Computed values

Formula  Symmetry  Case  Theory  Remark  Result
TiRu4In  F-43m  -  PBEsol+DMFT  -  Sommerfeld coefficient γ 16.200 mJ/(mol K²)
Sc6Co5  Immm  -  DFT-r2SCAN  -  E_hull 60 meV atom⁻¹; cohesion energy 4.55 eV/atom; Fermi-level density of states 0.38 per eV per atom; unrenormalized Sommerfeld coefficient γ0 9.8 mJ/(mol K²); density ρ 5.13 g cm⁻³
TiPtSi  Pnma  -  DFT-r2SCAN  -  CV at 50 K 14.4 J/(mol K); CV at 100 K 36.0 J/(mol K); CV at 200 K 58.2 J/(mol K); CV at 298 K 66.3 J/(mol K); CV at 600 K 72.6 J/(mol K); CV at 1000 K 74.1 J/(mol K)
Co2NiCu (11-20) surface  R3m  4.9 Å film  PBEsol+DMFT  -  Sommerfeld coefficient γ 89.40 mJ/(mol K²)
CaRhN  P42/mmc  -  PBEsol+DMFT  -  Sommerfeld coefficient γ 4.005 mJ/(mol K²)
NbWC  P4/nmm  -  PBEsol+DMFT  -  Sommerfeld coefficient γ 3.414 mJ/(mol K²)
CePdHg  P-62m  -  DFT-r2SCAN  -  E_hull 0.0 meV atom⁻¹; cohesion energy 3.56 eV/atom; Fermi-level density of states 0.87 per eV per atom; unrenormalized Sommerfeld coefficient γ0 6.18 mJ/(mol K²); density ρ 10.73 g cm⁻³; spin-orbit-corrected formation energy per atom -0.748 eV/atom
TaVGe  P-62m  -  PBEsol+DMFT  -  Sommerfeld coefficient γ 17.145 mJ/(mol K²)
amorphous Zn73Si27 oxide  -  -  r2SCAN+rVV10  a learned potential made the glass  S_vib(300 K) 2.48 k_B per atom; ZPE 73.8 meV atom⁻¹
RuNi6Cu  P4/mmm  -  PBEsol+DMFT  -  Sommerfeld coefficient γ 38.856 mJ/(mol K²)
K2MnI5  I4mm  -  r2SCAN+U+rVV10  -  E_hull 105 meV atom⁻¹; Fermi-level density of states 0.06 per eV per atom; unrenormalized Sommerfeld coefficient γ0 1.12 mJ/(mol K²); density ρ 3.82 g cm⁻³; spin-orbit-corrected formation energy per atom -1.055 eV/atom
ZnGa4As4S  R3m  -  r2SCAN, harmonic  -  upper-to-lower edge frequency ratio of the lowest phonon band gap (r2SCAN, 1 if no gap) 1.11; r2SCAN-calculated energy of zero-point motion 34.5 meV atom⁻¹; vibrational entropy S_vib at 298 K (r2SCAN) 321 J/(mol K)